Computed values

Formula	Space group	Case	Theory	Remark	Result
orthorhombic Be1 Hg2 Te3	No. 36	Teᵢ defect	r2SCAN+rVV10 with HSE06 band edges	-	emission width at 300 K (electron capture at charge +1) 0.31 eV
wurtzite InN	P63mc	Hf substituting for In, 1 in 18	OFR2	doubtful: it includes the strain energy of another functional's geometry	substitution energy -3.5 eV
trigonal Ac3 Cu1 Mn2 O9	No. 164	-	r2SCAN+U	-	magnetisation 0.38 T; spin polarisation at Fermi level 100 %
AuCu3-type PuPt₃	-	-	r2SCAN	-	net magnetic moment 1.1 μB/atom